Computed values

| compound | symmetry | functional | static permittivity |
|---|---|---|---|
| CaLaCuSe3 | Cmcm | r2SCAN and r2SCAN+rVV10 | 15.2 |